First-principles data

Ba2Zr6BCl17 (I4/m) (at 300 kelvin) was studied in r²SCAN+rVV10, where its phonon frequency below which 50% of the heat is carried equals 27 1/cm and its phonon frequency below which 90% of the heat is carried equals 191 1/cm.
RbSmP4O12 (C2/c) (at 600 kelvin) was studied in r²SCAN, where its phonon frequency below which 50% of the heat is carried equals 53 1/cm and its phonon frequency below which 90% of the heat is carried equals 534 1/cm.
Within r²SCAN, coesite (SiO2) (at 300 kelvin) is found to have a phonon frequency below which 50% of the heat is carried of 79 1/cm and a phonon frequency below which 90% of the heat is carried of 324 1/cm.
Within r²SCAN, Ti3VN4 (Pm-3m) (at 300 kelvin) is found to have a phonon frequency below which 50% of the heat is carried of 149 1/cm and a phonon frequency below which 90% of the heat is carried of 198 1/cm.
parakeldyshite (Na2ZrSi2O7) (P-1) (at 300 kelvin) was studied in r²SCAN, where its phonon frequency below which 50% of the heat is carried equals 69 1/cm and its phonon frequency below which 90% of the heat is carried equals 408 1/cm.
Within r²SCAN, BaCdP2O7 (P-1) (at 300 kelvin) is found to have a phonon frequency below which 50% of the heat is carried of 46 1/cm and a phonon frequency below which 90% of the heat is carried of 328 1/cm.
Within r²SCAN+rVV10, NaNdSe2 (R-3m) (at 300 kelvin) is found to have a phonon frequency below which 50% of the heat is carried of 66 1/cm and a phonon frequency below which 90% of the heat is carried of 133 1/cm.
Within r²SCAN+rVV10, SrCaMgP2 (Cmc2_1) (at 300 kelvin) is found to have a phonon frequency below which 50% of the heat is carried of 53 1/cm and a phonon frequency below which 90% of the heat is carried of 185 1/cm.
In2AsP (P-4m2) (at 600 kelvin) was studied in r²SCAN+rVV10, where its phonon frequency below which 50% of the heat is carried equals 35 1/cm and its phonon frequency below which 90% of the heat is carried equals 72 1/cm.
SrAl2As2 (R-3m) (at 600 kelvin) was studied in r²SCAN+rVV10, where its phonon frequency below which 50% of the heat is carried equals 78 1/cm and its phonon frequency below which 90% of the heat is carried equals 139 1/cm.
Within r²SCAN, Sr3GaN3 (P6_3/m) (at 300 kelvin) is found to have a phonon frequency below which 50% of the heat is carried of 55 1/cm and a phonon frequency below which 90% of the heat is carried of 123 1/cm.
Mg2GeSe4 (I-42m) (at 300 kelvin) was studied in r²SCAN+rVV10, where its phonon frequency below which 50% of the heat is carried equals 38 1/cm and its phonon frequency below which 90% of the heat is carried equals 106 1/cm.
Within r²SCAN+U, MgNiP2O7 (P-1) (at 300 kelvin) is found to have a phonon frequency below which 50% of the heat is carried of 76 1/cm and a phonon frequency below which 90% of the heat is carried of 212 1/cm.
CuAsS2 (Pnma) (at 300 kelvin) was studied in r²SCAN+rVV10, where its phonon frequency below which 50% of the heat is carried equals 41 1/cm and its phonon frequency below which 90% of the heat is carried equals 92 1/cm.
Within r²SCAN, CuGeSiP3 (Cm) (at 300 kelvin) is found to have a phonon frequency below which 50% of the heat is carried of 55 1/cm and a phonon frequency below which 90% of the heat is carried of 125 1/cm.
Al4SnO7 (Pmn21) (at 300 K) was studied in r²SCAN, where its phonon frequency below which 50% of the heat is carried equals 51 1/cm and its phonon frequency below which 90% of the heat is carried equals 282 1/cm.
angelellite (Fe4O3(AsO4)2) (at 600 kelvin) was studied in r²SCAN+U, where its phonon frequency below which 50% of the heat is carried equals 67 1/cm and its phonon frequency below which 90% of the heat is carried equals 196 1/cm.
Within r²SCAN, Zn5SeS4 (I-4m2) (at 300 K) is found to have a phonon frequency below which 50% of the heat is carried of 44 1/cm and a phonon frequency below which 90% of the heat is carried of 93 1/cm.
Within r²SCAN, YOF (Pnma) (at 300 K) is found to have a phonon frequency below which 50% of the heat is carried of 92 1/cm and a phonon frequency below which 90% of the heat is carried of 367 1/cm.
Nb2B3 (Cmcm) (at 600 kelvin) was studied in r²SCAN, where its phonon frequency below which 50% of the heat is carried equals 143 1/cm and its phonon frequency below which 90% of the heat is carried equals 212 1/cm.
Within r²SCAN, AgZn2GaS4 (I-42m) (at 600 kelvin) is found to have a phonon frequency below which 50% of the heat is carried of 33 1/cm and a phonon frequency below which 90% of the heat is carried of 121 1/cm.
Within r²SCAN, Sm2Be2GeO7 (P-42_1m) (at 600 kelvin) is found to have a phonon frequency below which 50% of the heat is carried of 53 1/cm and a phonon frequency below which 90% of the heat is carried of 178 1/cm.
Sr2Pd3O8 (R-3m) (at 600 kelvin) was studied in r²SCAN, where its phonon frequency below which 50% of the heat is carried equals 73 1/cm and its phonon frequency below which 90% of the heat is carried equals 251 1/cm.
AgSiBO4 (I-4) (at 300 K) was studied in r²SCAN, where its phonon frequency below which 50% of the heat is carried equals 84 1/cm and its phonon frequency below which 90% of the heat is carried equals 349 1/cm.
YBiTe3 (P21/m) (at 600 K) was studied in r²SCAN+rVV10, where its phonon frequency below which 50% of the heat is carried equals 20 1/cm and its phonon frequency below which 90% of the heat is carried equals 70 1/cm.
Within r²SCAN, Sr6HfO8 (Fm-3m) (at 300 kelvin) is found to have a phonon frequency below which 50% of the heat is carried of 51 1/cm and a phonon frequency below which 90% of the heat is carried of 143 1/cm.
Within r²SCAN, Ge2O3F2 (P-1) (at 600 K) is found to have a phonon frequency below which 50% of the heat is carried of 93 1/cm and a phonon frequency below which 90% of the heat is carried of 281 1/cm.
Cr2S2IBr (Pmm2) (at 300 kelvin) was studied in r²SCAN+rVV10, where its phonon frequency below which 50% of the heat is carried equals 71 1/cm and its phonon frequency below which 90% of the heat is carried equals 198 1/cm.
Within r²SCAN+rVV10, Ba2LaAlTe5 (Cmc2_1) (at 300 kelvin) is found to have a phonon frequency below which 50% of the heat is carried of 31 1/cm and a phonon frequency below which 90% of the heat is carried of 88 1/cm.
Within r²SCAN, CuIrF6 (P-1) (at 600 K) is found to have a phonon frequency below which 50% of the heat is carried of 59 1/cm and a phonon frequency below which 90% of the heat is carried of 186 1/cm.
Within r²SCAN+U, HoCrO3 (Pnma) (at 600 kelvin) is found to have a phonon frequency below which 50% of the heat is carried of 65 1/cm and a phonon frequency below which 90% of the heat is carried of 267 1/cm.
Mn3TiS6 (R3) (at 300 K) was studied in r²SCAN, where its phonon frequency below which 50% of the heat is carried equals 58 1/cm and its phonon frequency below which 90% of the heat is carried equals 141 1/cm.